[HSE06 with spin-orbit coupling where it matters, at 300 K] tetragonal Ag1 As2 Ga3 Se2 in P-4m2, #115: conduction-band DOS effective mass from HSE06 = 0.09 m_0